| Formula | Symmetry | Functional | Formation enthalpy [eV per atom] |
|---|---|---|---|
| Y2CuZnSb2O2 | P-4m2 | r2SCAN+rVV10 | -1.9 |
| La₃HfAs₄ | Cmmm, no. 65 | r2SCAN+rVV10 | -1.6 |